With r2SCAN, we obtain for RhLa₃ (Pnma) a C44 of 9.7 GPa, a C55 of 14.9 GPa and a C66 of 15.5 GPa.
Calculations on Sn₂Tl₂RbCl₇ (Imm2) with r²SCAN+rVV10 yield an electron mass parallel to the c-axis of 0.90 m0, an electron effective mass along a of 2.3 m0 and an effective mass of electrons along the crystallographic b axis of 2.4 m0.
With r2SCAN, we obtain for PdRbKH₂ (Cmcm) a harmonic average of the effective mass of holes over crystal directions of 1.516 m0, a frequency of the highest optical mode at Γ in the computed cell of 1672 1/cm and an E_mix (ref. Rb₂PdH₂ and K₂PdH₂, both I4/mmm) of 4.656 meV/atom.
With PET-OMat-S (machine-learned potential), we obtain for Al₂Pt₅La (I4/mmm) a lowest optical-branch frequency at the BZ center (negative for an imaginary mode) of 60.80 1/cm.
Calculations on a (110)-oriented slab of AgIr₂Mg₃ (≈11-Å-thick layer with the outermost Ag substituted by Pd, indices in the ordered crystal's lattice basis) with PBEsol yield an E_vac − EF of 4.39 eV.
With r2SCAN, we obtain for the (010) surface of Cr3C (Pnma) (ending in Cr over CrC) a tensile surface stress τ averaged over in-plane directions of -0.1 N/m.
With r²SCAN with the gap of HSE06, with independent particles, we obtain for ordered Mg₀.₇₅Hg₀.₂₅Te (P-43m) a thin-film extinction coefficient (k) at λ = 532 nm of 0.23 and an index of refraction of the film at 532 nm of 2.98.
Calculations on a nanosheet of ordered Sn₀.₅Ge₀.₅Bi₂Te₄ (P2/m) (2-layer-thick film) with HSEsol yield a surface EA of 4.29 eV.
Calculations on the (10-10) surface of Ti2CuAl3 (P63/mmc) (8.9 Å film) with HSE06 yield a net magnetic moment μ of 0.42 μB per atom.
Calculations on a random alloy of CuAl0.75Ga0.25Se2 (I-42d) with r2SCAN yield a ΔHf of -0.71 eV per atom.
Calculations on Y5GaAl4 (P4/mmm) with r2SCAN yield a mean Bader charge on yttrium atoms of 1.36 e, a mean Bader charge on gallium atoms of -1.44 e and a mean Bader charge on aluminum atoms of -1.34 e.
With r2SCAN, we obtain for In₂SiO₅ (Pnnm) a n(O 2p) per atom summed over filled states of 5.0 and an occupied O 2p band center relative to the valence band maximum of -2.39 eV.